Q: What does r2SCAN give for ScRb2Si4O10F (I4/m) (at 300 K)?
A: The cubic forces at classical thermal displacements percent of harmonic is 14.